PBEsol+DMFT predicts that Ta2Co (I4/mcm) (+1% biaxial strain in the (110) plane) has a largest persistent d-electron local moment in the paramagnet of 0.099 Bohr magnetons, a largest instantaneous d-shell magnetic moment of 1.437 Bohr magnetons and a ratio of the quasiparticle effective mass to the band mass of 1.077. r²SCANh predicts that SrTi$_{5}$O$_{11}$ (P2$_{1}$/c, #14) has a heat of formation of -3.39 eV atom⁻¹. r2SCAN predicts that La$_{2}$OS$_{2}$ (Cmc2$_{1}$, #36) (at 300 kelvin) has a single-grain lattice thermal conductivity κ$_{l}$ (a axis, 100 nm grain) of 2.6 W/(m K), a phonon thermal conductivity in the b direction inside one 100 nm grain of 1.0 W/(m K) and a grain-interior phonon thermal conductivity parallel to c at 100 nm grain size of 1.4 W/(m K). r2SCAN gives interstitial H in SmBO$_{3}$ (Pnma, #62) (remark: 4f moments left out) a H binding energy (one added atom) of -2.80 eV, a ΔV on adding one H atom of 4.1 Å3 and a total magnetic moment of the cell with one extra H atom relative to the pristine cell of 1 Bohr magnetons. r²SCAN+rVV10 with HSE06 band edges gives Sb on Sn's site in Ag2HgSnSe4 (Pmn21) (in the growth that favours it most) (remark: further charges may be stable) an E$_{form}$ at the VBM (q = +1) of 0.17 eV and an E$_{form}$ at the VBM (q = -1) of 1.46 eV. r2SCAN gives LiCa$_{2}$CuN$_{2}$ (P4$_{2}$/mnm, #136) an electric field gradient (EFG) V$_{zz}$ at nitrogen nuclei of 1.71 ×10²¹ V/m², an electric field gradient asymmetry η at the nitrogen nucleus of 0.73, an unsigned quadrupole coupling constant (QCC) of N of 0.844 MHz and a highest nuclear quadrupole resonance frequency of nitrogen of 0.788 MHz. r²SCAN with HSE06 band edges predicts that a Mg vacancy in wadsleyite (Mg$_{2}$SiO$_{4}$) (4a site (0, 0, 0), most favorable growth conditions for the defect) (remark: further charges may be stable) has an E$_{form}$ at the VBM (q = +2) of 4.98 eV, an E$_{form}$ at the VBM (q = -1) of 5.07 eV and an E$_{form}$ at the VBM (q = -2) of 7.26 eV. AM05 gives CeCo3B2 (P6/mmm) a site-resolved spin magnetic moment of Ce of 0.00 Bohr magnetons and a site-resolved spin magnetic moment of Co of 0.00 Bohr magnetons.